{"formula": "SnZn2SeS2", "sg": "C2/m", "xc": "PET-OMat-S (machine-learned potential)", "unit cell volume [Å³]": 564.1, "number of formula units Z": 4}
{"formula": "LuCo2Ga2", "sg": "I4/mmm", "xc": "r2SCAN", "unit cell volume [Å³]": 153.8, "number of formula units Z": 2}